First-principles data

* LaNi2BiAs in P4/nmm, (100) slab, 8.8-Å-thick slab: r2SCAN meta-GGA (remark: doubtful: the cells may differ in a second way, such as a distortion that only some of them made, so their differences needn't come from the stated change) surface energy 0.8 J m-2
* BaY2S3 in P-3m1, (10-10) slab, top layer a half-occupied layer of BaS, then YS: r2SCAN meta-GGA surface energy 0.9 J m-2